DFT results

1. ScIrFeB2 [I-4m2]: PBEsol (remark: another spin order may be lower) magnetic moment 1.12 μB/formula unit
2. BaCu₃O₄ [Cmmm, #65]: r2SCAN+rVV10 magnetic moment 0.00 μB/formula unit
3. GdRbSe₂ [R-3m, #166]: r2SCAN (remark: other calculations of this phase find no net moment) total magnetic moment 7.0 μB per formula unit
4. Fe14CoPt [I4/mmm]: PBEsol (remark: another spin order may be lower) net moment per formula unit 36.50 μB
5. OsPZr [P-62m, #189]: r2SCAN magnetic moment 0.00 μB/formula unit
6. Th3Tc2Ge3 [Cmcm]: r2SCAN net magnetic moment 0.00 μB per formula unit
7. AgMnSi [F-43m, #216]: r2SCAN (remark: another spin order may be lower) magnetic moment 4.13 μB/formula unit
8. Mn₂SeTe [Cm, #8]: HSEsol magnetic moment 0.00 μB/formula unit
9. FeGe₂IrY [I-4m2, #119]: r2SCAN net magnetic moment 0.00 μB per formula unit
10. stibnite S₃Sb₂ [Pnma, #62]: r2SCAN+D4 magnetic moment 0.00 μB/formula unit
11. BaCu₂Te₄Th [C2/m, #12]: PBEsol magnetic moment per formula unit 0.00 μB
12. Nb₅Pb₂Te₂ [Cmmm, #65]: r2SCAN+rVV10 total spin moment 0.00 μB per formula unit